Simulation summary

LDA run on MgZr4Zn (space group P4/mmm) (remark: doubtful: it relaxed to a cell whose proportions differ from the given one's by over 8%) finished: unit cell volume = 120.9 Å³, number of atoms in the cell = 6, volume per atom = 20.14 Å³
r2SCAN run on CaLaRhPd (space group C2) finished: unit cell volume (Z = 2) = 187.4 Å³, volume per atom = 23.43 Å³